Calculated properties

r2SCAN-L predicts that orthorhombic CaPtGeSi2 [Fmm2] has a conventional cell volume of 371.6 Å³ and a number of formula units Z of 4. PET-OMat-S (machine-learned potential) predicts that Co3NiMn4 [Im-3m] has a conventional cell volume of 189.6 Å³, a number of atoms in the cell of 16 and a volume per atom of 11.85 Å³. DFT-LDA gives monoclinic BiSbTe3 [C2] a conventional cell volume (Z = 4) of 627.7 Å³. r2SCAN+D3(BJ) gives hexagonal intermetallic ScIrSn [P-62m] a conventional cell volume (Z = 3) of 166.5 Å³.